First-principles data

When Zr8Rh9Sb9 (I-4m2) is calculated with DFT-r2SCAN, the cell volume (52 atoms) is 1115 Å³.
We ran DFT-r2SCAN on Cu8Au4Ge (Pmm2) and found that its volume of the unit cell (13 atoms) is 187.1 Å³.
When LuYO2F2 (R3m) is calculated with DFT-PBEsol, the volume of the unit cell (hexagonal axes) is 226.5 Å³ and the number of atoms in the cell is 18.
When CaF2·5H2O (P1) is calculated with r2SCAN+D3, the unit cell volume is 156.8 Å³ and the number of atoms in the cell is 18.
We ran PET-MAD-S 1.6 (machine-learned potential) on TiTaAl4 (Amm2) and found that its unit cell volume is 188.7 Å³ and its number of atoms in the cell is 12.
We ran LDA+U on K2TiTeO6 (Fm-3m) and found that its volume of the conventional unit cell is 463.6 Å³ and its number of atoms in the cell is 40.
When IrGe (Pnma) is calculated with optB88-vdW, the unit cell volume (Z = 4) is 131.9 Å³.
When RhCu (Amm2) is calculated with r2SCAN+rVV10, the unit cell volume (Z = 6) is 151.9 Å³.
We ran MACE-MPA-0 (machine-learned potential) on Sr4Bi2O (I4/mmm) and found that its cell volume V (Z = 2) is 448.3 Å³ and its volume per atom is 32.02 Å³.
We ran DFT (LDA) on NaTlSe2 (R3m) and found that its unit-cell volume (hexagonal axes) is 290.9 Å³ and its number of formula units Z is 3.
We ran DFT-r2SCAN on Zr4AlSi (P4/mcc) and found that its unit cell volume (12 atoms) is 242.3 Å³ and its volume per atom is 20.19 Å³.
When Y3Ta9O26F (P21/m) is calculated with r2SCANh, the conventional cell volume is 964.1 Å³, the number of formula units Z is 2 and the volume per atom is 12.36 Å³.
We ran r2SCANh on Y4TiN5 (I4) and found that its cell volume is 272.0 Å³ and its number of formula units Z is 2.
We ran AM05 on KRbBi2S4 (C2) and found that its conventional cell volume is 507.0 Å³ and its number of atoms in the cell is 16.
We ran DFT-PBE on KLaTa2O6 (P4/mmm) and found that its volume of the conventional unit cell (Z = 1) is 133.3 Å³ and its volume per atom is 13.33 Å³.
When TiV5 (C2/m) is calculated with DFT-r2SCAN, the conventional cell volume (12 atoms) is 173.0 Å³ and the volume per atom is 14.42 Å³.